DFT-r2SCAN gives AlCu2NiSc4 (R-3m, rhombohedral) a ΔE_hull of 22 meV atom⁻¹, a cohesive energy (E_coh) of 4.39 eV atom⁻¹, a density of states at the Fermi level of 0.72 per eV per atom, a γ_bare of 13.52 mJ/(mol K²) and a volumetric mass density of 4.73 g/cc.
DFT-r2SCAN predicts that Al3BaZn2 (P6/mmm, hexagonal) has a ΔE_hull of 43 meV atom⁻¹, a cohesive energy (E_coh) of 2.85 eV atom⁻¹, a density of states at the Fermi level of 0.39 per eV per atom, a γ_bare of 5.52 mJ/(mol K²) and a volumetric mass density of 4.65 g/cc.
DFT-r2SCAN predicts that cubic perovskite CsEuF3 has a ΔE_hull of 19 meV atom⁻¹, a cohesive energy (E_coh) of 4.68 eV atom⁻¹, a density of states at the Fermi level of 0.13 per eV per atom, a γ_bare of 1.55 mJ/(mol K²) and a volumetric mass density of 5.20 g/cc.
DFT-r2SCAN gives Os2B3 (P63/mmc) a ΔE_hull of 0.0 meV atom⁻¹, a cohesive energy (E_coh) of 7.24 eV atom⁻¹, a density of states at the Fermi level of 0.16 per eV per atom, a γ_bare of 1.90 mJ/(mol K²), a volumetric mass density of 14.35 g/cc and a formation energy with SOC of -0.252 eV atom⁻¹. As measured, Os2B3 (P63/mmc) has a density of 14.48 g/cm³ (hexagonal, theoretical density).